Simulation summary

CuHgZn [Imma, No. 74] by r2SCAN+rVV10 → total spin moment 0.00 μB/formula unit
VAl5 [P6322, No. 182] by DFT-LDA → magnetic moment 0.35 μB/formula unit
MoSnTe4 [Cmc21] by mBEEF (remark: another spin order may be lower) → net moment per formula unit 1.12 μB
Sc2Te2Se [P63/mmc, No. 194] by r²SCAN → total magnetic moment 0.00 μB per formula unit
Hg3Cd7S8Cl4 [Cm, No. 8] by r2SCAN+rVV10 → magnetic moment 0.00 μB/formula unit
RbKTiO2(O2) [Cc] by HSE → magnetic moment 0.00 μB per formula unit
KHgAu(CN)3 [C2/m] by r2SCAN+rVV10 → net magnetic moment 0.00 μB per formula unit
FeGe2AsO8 [Immm, No. 71] by r2SCAN+U → magnetic moment 0.00 μB/formula unit
Be9(SeO5)(SeO4)8 [P1] by HSE → magnetic moment 0.00 μB/formula unit
LiYGe [P-62m] by r²SCAN → magnetic moment 0.00 μB per formula unit
Mg3HgO4 [Pm-3m, No. 221] by r²SCAN → net moment 0.00 μB/formula unit
Sr2ScVO6 [C2/m, No. 12] by r²SCAN → total magnetic moment 0.00 μB/formula unit
Y2Mn2O7 [Fd-3m, No. 227] by r2SCAN+rVV10 → M_tot 6.00 μB per formula unit
NaNdO2 [I41/amd] by r²SCAN (remark: 4f moments left out) → total spin moment 0.00 μB/formula unit
Li8NdC [I4/mmm, No. 139] by r2SCAN+rVV10 (remark: 4f moments left out) → total magnetic moment per formula unit 0.00 μB
Pr3Cu3Sb4 [I-43d, No. 220] by r²SCAN (remark: 4f moments left out) → magnetic moment 0.00 μB per formula unit